Simulation summary

Calculations on cubic yttrium chromium fluoride (YCrF₆) [Fm3̄m, #225] with r²SCAN+U yield a volume of the conventional unit cell (32 atoms) of 541.8 Å³.
Calculations on trigonal HfMo₂SiC₄ [P3m1, #156] with LAK yield a volume of the conventional unit cell (Z = 1) of 104.6 Å³ and a volume per atom of 13.08 Å³.